DFT results

HSE run on C10H12FeN6O2PdS4 (P-1), (110) surface, ending in H over C, H, HN, C, half a plane of H, C, H, C, HN and C, from the bulk band edges finished: surface electron affinity = 3.34 eV
HSE run on BrMoO4Pr (100) surface (#2), top layer O, then O and Br, from the bulk band edges (remark: 4f levels left out) finished: surface electron affinity = 4.79 eV
r²SCAN run on Bi3O7Ta (001) surface (#20), top layer O, then O and BiTa, from the bulk band edges finished: surface electron affinity = 3.12 eV
r²SCAN run on SrAl2S4 (strontium thioaluminate) (#70), (010) surface plane, top layer S, then Al, from the bulk band edges finished: surface electron affinity = 3.15 eV